Q: What does r²SCAN give for FeNi2Pd9 [P4/mmm, #123]?
A: The cohesive energy per atom is 4.27 eV atom⁻¹ and the crystal density is 11.08 g/cm³.